DFT results

formula & method & remark & result & observed \\
\hline
orthorhombic Sr$_{3}$Sn$_{2}$O$_{7}$(100)/cubic ZnSe(100) junction & r²SCAN+rVV10 with HSE06 band edges & - & VBO (Sr$_{3}$Sn$_{2}$O$_{7}$ relative to ZnSe) -1.84 eV; CBO (Sr$_{3}$Sn$_{2}$O$_{7}$ relative to ZnSe) -0.05 eV & - \\
cubic Xe(110)/hexagonal SrIn$_{2}$P$_{2}$(0001) junction & r²SCAN+rVV10 with HSE06 band edges & - & VBO (Xe relative to SrIn$_{2}$P$_{2}$) -3.93 eV; CBO (Xe relative to SrIn$_{2}$P$_{2}$) 2.04 eV & - \\
Fm-3m BaF2(111) on Fm-3m Mg2Si(111) & r²SCAN+rVV10 with HSE06 band edges & - & VBO (BaF$_{2}$ relative to Mg$_{2}$Si) -7.10 eV; CBO (BaF$_{2}$ relative to Mg$_{2}$Si) 1.20 eV & - \\
cubic InP(110)/cubic Ge(110) junction & r²SCAN+rVV10 & - & VBO (InP relative to Ge) -0.81 eV & the interface of Ge with InP: valence band offset = 0.64 eV (in size, photoemission) \\
cubic GaSb(100)/tetragonal ZnAl$_{2}$Te$_{4}$(100) junction & r²SCAN+rVV10 with HSE06 band edges & - & VBO (GaSb relative to ZnAl$_{2}$Te$_{4}$) 0.90 eV; CBO (GaSb relative to ZnAl$_{2}$Te$_{4}$) -0.68 eV & - \\
P63cm YInO3(11-20) on R-3m SrCN2(01-12) & r²SCAN+rVV10 with HSE06 band edges & - & VBO (YInO$_{3}$ relative to SrCN$_{2}$) -1.05 eV; CBO (YInO$_{3}$ relative to SrCN$_{2}$) -1.88 eV & - \\
cubic AgCl(100)/monoclinic As$_{2}$Te$_{3}$(100) junction & r²SCAN+rVV10 with HSE06 band edges & - & VBO (AgCl relative to As$_{2}$Te$_{3}$) -0.73 eV; CBO (AgCl relative to As$_{2}$Te$_{3}$) 0.96 eV & - \\
tetragonal MgSiAs$_{2}$(100)/hexagonal AlN(10$\bar{1}$0) junction & r²SCAN+rVV10 with HSE06 band edges & - & VBO (MgSiAs$_{2}$ relative to AlN) 2.67 eV; CBO (MgSiAs$_{2}$ relative to AlN) -1.22 eV & - \\
tetragonal SmSF(001)/monoclinic PbTi$_{3}$O$_{7}$(001) junction & r²SCAN+rVV10 with HSE06 band edges & 4f levels left out & VBO (SmSF relative to PbTi$_{3}$O$_{7}$) 0.81 eV; CBO (SmSF relative to PbTi$_{3}$O$_{7}$) -0.44 eV & - \\
cubic RbF(100)/tetragonal CuInS$_{2}$(101) junction & r²SCAN+rVV10 with HSE06 band edges & - & VBO (RbF relative to CuInS$_{2}$) -3.36 eV; CBO (RbF relative to CuInS$_{2}$) 3.19 eV & - \\
cubic Mg$_{3}$NF$_{3}$(100)/cubic CaSe(100) junction & r²SCAN+rVV10 with HSE06 band edges & - & VBO (Mg$_{3}$NF$_{3}$ relative to CaSe) -1.30 eV; CBO (Mg$_{3}$NF$_{3}$ relative to CaSe) 1.34 eV & - \\
hexagonal WSe$_{2}$(0001)/cubic ZnAl$_{2}$O$_{4}$(111) junction & r²SCAN+rVV10 with HSE06 band edges & - & VBO (WSe$_{2}$ relative to ZnAl$_{2}$O$_{4}$) 0.323 eV; CBO (WSe$_{2}$ relative to ZnAl$_{2}$O$_{4}$) -4.30 eV & - \\
P21/c XeF3(10-1) on P63/mmc BN(0001) & r²SCAN+rVV10 with HSE06 band edges & - & VBO (XeF$_{3}$ relative to BN) -2.43 eV; CBO (XeF$_{3}$ relative to BN) -3.71 eV & - \\
cubic SiC$_{2}$N$_{4}$(111)/orthorhombic TlAgTe(100) junction & r²SCAN+rVV10 with HSE06 band edges & - & VBO (SiC$_{2}$N$_{4}$ relative to TlAgTe) -2.05 eV; CBO (SiC$_{2}$N$_{4}$ relative to TlAgTe) 2.64 eV & - \\
cubic SrF$_{2}$(110)/tetragonal ZnSnP$_{2}$(110) junction & r²SCAN+rVV10 with HSE06 band edges & - & VBO (SrF$_{2}$ relative to ZnSnP$_{2}$) -5.10 eV; CBO (SrF$_{2}$ relative to ZnSnP$_{2}$) 2.25 eV & - \\
cubic BAs(110)/tetragonal LaSF(001) junction & r²SCAN+rVV10 with HSE06 band edges & - & VBO (BAs relative to LaSF) 2.19 eV; CBO (BAs relative to LaSF) 1.59 eV & - \\
rhombohedral CaSnO$_{3}$(01$\bar{1}$2)/triclinic Nb$_{2}$Se$_{9}$(010) junction & r²SCAN+rVV10 with HSE06 band edges & - & VBO (CaSnO$_{3}$ relative to Nb$_{2}$Se$_{9}$) -2.43 eV; CBO (CaSnO$_{3}$ relative to Nb$_{2}$Se$_{9}$) 0.89 eV & - \\
P-4m2 InGaSb2(100) [zincblende (110)] on I-42d CuInTe2(110) & r²SCAN+rVV10 & not checked against measurements & VBO (InGaSb$_{2}$ relative to CuInTe$_{2}$) 0.17 eV; CBO (InGaSb$_{2}$ relative to CuInTe$_{2}$) -0.26 eV & - \\
cubic MnO(100)/cubic CaS(100) junction & r²SCAN+rVV10 with HSE06 band edges & - & VBO (MnO relative to CaS) 0.26 eV; CBO (MnO relative to CaS) -0.13 eV & - \\
Cmcm NaAlF4(010) on Fm-3m PbS(110) & r²SCAN+rVV10 with HSE06 band edges & - & VBO (NaAlF$_{4}$ relative to PbS) -5.63 eV; CBO (NaAlF$_{4}$ relative to PbS) 3.22 eV & - \\
P4mm PbTiO3(100) on P21/m Bi2In4S9(100) & r²SCAN+rVV10 with HSE06 band edges & - & VBO (PbTiO$_{3}$ relative to Bi$_{2}$In$_{4}$S$_{9}$) -0.04 eV & - \\
cubic AlP(110)/tetragonal InGaP$_{2}$(100) [zincblende (110)] junction, lattice match 2 & r²SCAN+rVV10 with HSE06 band edges & not checked against measurements & VBO (AlP relative to InGaP$_{2}$) -0.87 eV; CBO (AlP relative to InGaP$_{2}$) -0.39 eV & - \\
F-43m ScNiBi(110) on Pnnm RuSb2(110) & r²SCAN+rVV10 with HSE06 band edges & - & VBO (ScNiBi relative to RuSb$_{2}$) 0.643 eV; CBO (ScNiBi relative to RuSb$_{2}$) 0.326 eV & - \\
monoclinic ZrO$_{2}$(110)/hexagonal PrBr$_{3}$(11$\bar{2}$0) junction & r²SCAN+rVV10 with HSE06 band edges & 4f levels left out & VBO (ZrO$_{2}$ relative to PrBr$_{3}$) 1.04 eV; CBO (ZrO$_{2}$ relative to PrBr$_{3}$) 1.93 eV & - \\